Computed values

| Compound | Space group | Functional | Result |
|---|---|---|---|
| KCu3VS4 | P-43m | MACE-MPA-0 (machine-learned potential) | cell volume V 191.8 Å³; number of atoms in the cell 9; volume per atom 21.31 Å³ |
| cubic WO3 | - | PBEsol | cell volume V 55.21 Å³; number of formula units Z 1 |
| spinel ZnAl2S4 | - | PBEsol | cell volume V (56 atoms) 992.3 Å³; volume per atom 17.72 Å³ |
| Mg2Cd2STe3 | Pmm2 | PBEsol | cell volume V 247.3 Å³; number of atoms in the cell 8 |